Calculated properties

CoAgSi2 in Pmn21 / PBE / volume of the conventional unit cell 121.4 Å³ / number of formula units Z 2
graphite (C) in P63/mmc / rVV10 / volume of the conventional unit cell (4 atoms) 35.55 Å³ / volume per atom 8.887 Å³
Ti2MoAu in Fm-3m / r2SCAN / volume of the conventional unit cell 255.8 Å³ / number of formula units Z 4 / volume per atom 15.99 Å³
PtAl3 in P2/m / PBE / volume of the conventional unit cell 67.36 Å³ / number of atoms in the cell 4